Calculated properties

According to PBEsol, the (110) surface plane of Zr3Pd2In (space group P4/mmm) (4.4 Å film) has a density of states within about 0.2 eV of the Fermi energy of 1.452 states/eV per atom.

At the r²SCAN level, rhombohedral CaC6 shows an E_f of -0.06 eV atom⁻¹.

According to r2SCAN with HSE06 band edges, Cr incorporated on the Hf sublattice in Hf3TiO8 (space group P-1) (site 2i at 0.22 0.79 0.77) has a photoluminescence linewidth at 300 K for recombination of a conduction-band electron with the defect in charge state 0 of 0.69 eV.

At the vdW-DF-cx level, Hf8NbTe7Se32 (space group C2/m) shows a volume of 25.6 A^3/atom.

According to r2SCAN + SOC, hole-type charge carriers in C5H5N2NaO4 (space group P-1) has a Seebeck coefficient at 600 K and a carrier concentration of 1e+18 cm⁻³ of 714 μV K⁻¹, a Seebeck coefficient at 600 K and a carrier concentration of 1e+19 cm⁻³ of 515 μV K⁻¹, a Seebeck coefficient at 600 K and a carrier concentration of 1e+20 cm⁻³ of 317 μV K⁻¹ and a Seebeck coefficient at 600 K and a carrier concentration of 1e+21 cm⁻³ of 128 μV K⁻¹.

According to evGW0 from r2SCAN, Ba2MgAsP (space group Cmc21) has a minimum vertical QP gap in eigenvalue-only self-consistent GW with fixed W (evGW0) of 2.08 eV.

At the r²SCAN level, ZrIrZn2 (space group Pmmn) shows a Zr-site Vzz of 8.72 ×10²¹ V/m², an EFG asymmetry parameter η at the Zr site of 0.52, a magnitude of the Zr quadrupole coupling constant of 37.1 MHz, a highest nuclear quadrupole resonance frequency of zirconium of 10.6 MHz, a Zn-site Vzz of -3.88 ×10²¹ V/m² and an EFG asymmetry parameter η at the Zn site of 0.81.

At the r2SCAN+rVV10 level, C9H9Cl3 (space group P-1) shows a stiffness coefficient c24 of 0.5 GPa, a stiffness coefficient c25 of -2.3 GPa, a stiffness coefficient c26 of -0.5 GPa, a stiffness coefficient c34 of 0.8 GPa, a stiffness coefficient c35 of -7.6 GPa and a stiffness coefficient c36 of -0.7 GPa.

According to r2SCAN+rVV10, the TiAl(101)–S-terminated Ti2SC(0001) (211 MAX structure) interface has a work of separation of 2.90 J/m^2, an adhesion energy Wad (capped at twice the metal's surface energy) of 2.90 J/m^2, a contact angle θ of 65.3 deg and an interfacial distance of 1.90 Å.

At the r²SCAN level, K2SiN2 (space group I-42d) shows a net magnetization of 0.00 μB per atom.

According to r²SCAN, LaTcRhSi2 (space group I-4m2) has an interband part of Im ε(ω) at a photon energy of 0.5 eV of 45, an interband part of Im ε(ω) at a photon energy of 0.75 eV of 28, an interband part of Im ε(ω) at a photon energy of 1 eV of 17, an interband part of Im ε(ω) at a photon energy of 1.25 eV of 13, an interband part of Im ε(ω) at a photon energy of 1.5 eV of 14 and an interband part of Im ε(ω) at a photon energy of 2 eV of 22.

According to r2SCAN+rVV10, FeZrTe2 (space group Pmna) has a size of the spin moment per iron atom with spin-orbit interaction included of 2.72 Bohr magnetons and a size of the spin moment per zirconium atom with spin-orbit interaction included of 0.30 Bohr magnetons.